Calculated properties

BeTe (100)/KSnAs (10-10) interface by r2SCAN+rVV10 with HSE06 band edges -> valence offset (film less substrate) -0.704 eV, conduction offset (film less substrate) 0.819 eV
tetragonal SiSe2 (I-42d, No. 122), antisite selenium on the silicon sublattice (SeSi) by r2SCAN+rVV10 with HSE06 band edges -> emission width at 300 K (hole capture at charge -1) 0.40 eV
Tl deposited on CdTe (110) by r²SCAN -> interface energy 0.114 J/m²
monoclinic Mg2Ga5 (C2/m, No. 12) by r²SCAN -> elastic constant (C46) -0.2 GPa
B8 MgTe, +3% [1-100]/[11-20] shear strain by r²SCAN -> lowest optical phonon at the zone centre (negative if imaginary) 91.98 cm⁻¹, mean electronic relative permittivity 7.590, long-wavelength refractive index (mean over directions) 2.755
orthorhombic MgZnPdO4 (Imma, No. 74) by r²SCAN -> volume 10.8 Å³ per atom
monoclinic MnCoPt6 (C2/m, No. 12) by r²SCAN -> states at the Fermi level 0.88 per eV per atom
Cs3Re4O4(PO4)3 (P-43m) by r²SCAN -> effective density of valence states at 300 K 3.7e+20 per cm³, distance to the next valence band of its spin 0.00 eV, distance to the valence top of the other spin 1.57 eV